Calculations on tetragonal BiCe₂O₆ in #139 with r2SCAN+rVV10 yield a magnetic moment of 0.00 μB per formula unit.
With r2SCAN meta-GGA, we obtain for orthorhombic TiHfB₄ in #71 a magnetic moment per formula unit of 0.00 μB.